crystal	symmetry	method	remark	result
MgMn2Se4	Fd-3m	DFT-LDA	-	unit cell volume (Z = 8) 1093 Å³; volume per atom 19.51 Å³
SrCaZnP2	Cmc21	PET-MAD-S 1.6 (machine-learned potential)	-	unit cell volume 463.8 Å³; number of formula units Z 4; volume per atom 23.19 Å³
Y2AuSi2	C2/m	r²SCAN	-	unit cell volume (20 atoms) 410.4 Å³
Mn2Mo3Pt2Ni3	P4/mmm	GGA-PBEsol	-	unit cell volume (Z = 1) 132.2 Å³
CrGe2Se2S	Immm	r²SCAN	-	unit cell volume (12 atoms) 242.7 Å³
La4BiSe3	Pmmm	r²SCAN+rVV10	-	unit cell volume (Z = 1) 241.8 Å³; volume per atom 30.23 Å³
Pb2CoZnO2Se2	P3m1	SevenNet-0 (machine-learned potential)	not the ground state	unit cell volume (Z = 1) 168.6 Å³
Er6NiAl5O18	P-1	r²SCAN	-	unit cell volume 604.2 Å³; number of atoms in the cell 60